First-principles data

## chalcopyrite AgGaS2 [I-42d], Ga on S's site, in the growth that favours it most
r2SCAN with HSE06 band edges results
remark: further charges may be stable
formation energy with the Fermi level at midgap: 2.53 eV

## tetragonal ScRh2Si2 [I4/mmm]
r²SCAN results
silicon electric field gradient (Vzz): -0.16 ×10²¹ V/m²
EFG asymmetry parameter η at the Si site: 0.00